DFT results

## HgCd$_4$Se$_5$ (R3m)
GW (G0W0 from r²SCAN) results
calculated minimum direct band gap: 0.99 eV
spectral weight of the quasiparticle peak at the VBM: 0.72
quasi-particle pole strength at the conduction band bottom: 0.75
calculated band gap including spin-orbit coupling: 0.89 eV
calculated minimum direct band gap with spin-orbit coupling: 0.89 eV

## Sb4Te3Se3 (Cm)
r²SCAN+rVV10 results
b-axis electron effective mass: 0.22 m0
electron effective mass at 13° from the c axis: 0.24 m0
m$_e$* at 13° from the (100) plane normal: 0.28 m0

## cubic Sc$_2$O$_3$, N$_{\mathrm{O}}$-N$_{\mathrm{O}}$ complex
r2SCAN meta-GGA results
metastable charge-state transition level (0/+) referenced to the VBM: 2.48 eV
metastable charge-state transition level (-/0) referenced to the VBM: 2.55 eV
metastable charge-state transition level (2-/-) referenced to the VBM: 2.02 eV

## BaYCuTe$_2$S (Cmcm)
r²SCAN+rVV10 results
remark: without LO-TO splitting
highest optical phonon frequency at Γ: 274 cm-1